Calculations on the Ba-Mg-Pd-Zn compound BaMgPdZn (Cm, monoclinic) with GGA-PBEsol yield a unit-cell volume of 204.1 Å³ and a number of atoms in the cell of 8.